Compound & Space group & Theory & Remark & ΔE relative to Pnma [meV/atom] \\
\hline
PdSi & Pm-3m, No. 221 & rSCAN & doubtful: it includes the strain energy of another functional's geometry & 317.1 \\